{"compound": "BaMg2O3", "space_group": "Cmc21", "method": "DD-r²SCANH with spin-orbit coupling", "theoretical band gap [eV]": 6.63}